DFT results

At the DFT-r2SCAN level, NiRhCuZn (F-43m) shows an elastic stiffness C11 of 210 GPa, an elastic stiffness C12 of 177 GPa and an elastic stiffness C44 of 115 GPa. At the DFT-r2SCAN level, NbPtGa2 (P4/mmm) shows an elastic stiffness C11 of 242 GPa, an elastic stiffness C12 of 163 GPa, an elastic stiffness C13 of 137 GPa, an elastic stiffness C33 of 237 GPa, an elastic stiffness C44 of 67.6 GPa and an elastic stiffness C66 of 65.1 GPa. According to r²SCAN+U, LiMoO2 (C2/m) has an elastic stiffness C11 of 159 GPa, an elastic stiffness C12 of 84.1 GPa, an elastic stiffness C13 of 64.1 GPa, an elastic stiffness C22 of 176 GPa, an elastic stiffness C23 of 65.4 GPa and an elastic stiffness C33 of 186 GPa. According to DFT-r2SCAN, TiPtSi (F-43m) has an elastic stiffness C11 of 251 GPa, an elastic stiffness C12 of 144 GPa and an elastic stiffness C44 of 100 GPa. According to r²SCAN+U, YVSbO6 (Cc) has an elastic stiffness C11 of 300 GPa, an elastic stiffness C12 of 134 GPa, an elastic stiffness C13 of 105 GPa, an elastic stiffness C22 of 306 GPa, an elastic stiffness C23 of 105 GPa and an elastic stiffness C33 of 189 GPa. According to r²SCAN+rVV10, Sc2GeSe4 (Fd-3m) has an elastic stiffness C11 of 68.8 GPa, an elastic stiffness C12 of 50.7 GPa and an elastic stiffness C44 of 8.0 GPa. According to DFT-r2SCAN, Ca4CuIn12 (Im-3m) has an elastic stiffness C11 of 79.1 GPa, an elastic stiffness C12 of 30.5 GPa and an elastic stiffness C44 of 22.1 GPa. At the DFT-r2SCAN level, Cs2PdC2 (P-3m1) shows an elastic stiffness C11 of 33.5 GPa, an elastic stiffness C12 of 17.9 GPa, an elastic stiffness C13 of 9.8 GPa, an elastic stiffness C33 of 208 GPa, an elastic stiffness C44 of 4.1 GPa and an elastic stiffness C14 of -2.1 GPa. At the DFT-r2SCAN level, ZrNb3Al2C2 (P3m1) shows an elastic stiffness C11 of 316 GPa, an elastic stiffness C12 of 88.3 GPa, an elastic stiffness C13 of 109 GPa, an elastic stiffness C33 of 291 GPa, an elastic stiffness C44 of 133 GPa and an elastic stiffness C14 of -0.8 GPa. At the DFT-r2SCAN level, Zr2Ni9Zn (P4/mmm) shows an elastic stiffness C11 of 273 GPa, an elastic stiffness C12 of 139 GPa, an elastic stiffness C13 of 153 GPa, an elastic stiffness C33 of 254 GPa, an elastic stiffness C44 of 111 GPa and an elastic stiffness C66 of 103 GPa. At the DFT-r2SCAN level, Mg2Ta2O7 (P-1) shows an elastic stiffness C24 of 0.2 GPa, an elastic stiffness C25 of 17.9 GPa, an elastic stiffness C26 of -1.5 GPa, an elastic stiffness C34 of 4.0 GPa, an elastic stiffness C35 of 3.2 GPa and an elastic stiffness C36 of 10.2 GPa. At the DFT-r2SCAN level, Be2TeS (I-42d) shows an elastic stiffness C11 of 127 GPa, an elastic stiffness C12 of 47.6 GPa, an elastic stiffness C13 of 49.3 GPa, an elastic stiffness C33 of 128 GPa, an elastic stiffness C44 of 67.9 GPa and an elastic stiffness C66 of 66.3 GPa. According to DFT-r2SCAN, ZnAs (P-1) has an elastic stiffness C11 of 144 GPa, an elastic stiffness C12 of 57.3 GPa, an elastic stiffness C13 of 16.3 GPa, an elastic stiffness C22 of 142 GPa, an elastic stiffness C23 of 18.1 GPa and an elastic stiffness C33 of 96.3 GPa. According to DFT-r2SCAN, Co2AgSn4 (R-3m) has an elastic stiffness C11 of 150 GPa, an elastic stiffness C12 of 70.8 GPa, an elastic stiffness C13 of 63.7 GPa, an elastic stiffness C33 of 168 GPa, an elastic stiffness C44 of 44.7 GPa and an elastic stiffness C14 of -9.0 GPa. According to r²SCAN+rVV10, BaAu2Te2S6 (P-1) has an elastic stiffness C44 of 4.5 GPa, an elastic stiffness C55 of 6.7 GPa, an elastic stiffness C66 of 12.1 GPa, an elastic stiffness C14 of -5.0 GPa, an elastic stiffness C15 of 2.5 GPa and an elastic stiffness C16 of 0.6 GPa. According to r²SCAN+rVV10, C12H8CuN6O7 (C2/c) has an elastic stiffness C44 of 6.6 GPa, an elastic stiffness C55 of 16.8 GPa, an elastic stiffness C66 of 8.0 GPa, an elastic stiffness C15 of -3.6 GPa, an elastic stiffness C25 of -1.4 GPa and an elastic stiffness C35 of -13.3 GPa.